CaMgAu5 [I-4m2] by r2SCAN meta-GGA (remark: metallic, and in good metals electrons carry most of the heat) => κ_e (Wiedemann–Franz, 300 K) 43 W m⁻¹ K⁻¹, B/G 4.14, longitudinal acoustic velocity 3.25 km s⁻¹, transverse acoustic velocity 1.39 km s⁻¹, mean sound velocity v_m 1.57 km s⁻¹, Θ_D 174 K, lower limit of lattice thermal conductivity 0.46 W m⁻¹ K⁻¹
TaV2Ge6 [C222] by r2SCAN meta-GGA (remark: metallic, and in good metals electrons carry most of the heat) => κ_e (Wiedemann–Franz, 300 K) 9.9 W m⁻¹ K⁻¹, B/G 1.33, longitudinal acoustic velocity 5.83 km s⁻¹, transverse acoustic velocity 3.58 km s⁻¹, mean sound velocity v_m 3.95 km s⁻¹, Θ_D 476 K, lower limit of lattice thermal conductivity 1.2 W m⁻¹ K⁻¹